DFT results

Task: estimate the SevenNet-l3i5 (machine-learned potential) result for Zr3TaSi4C8 in P1.
Answer: V/N 12.9 Å³/atom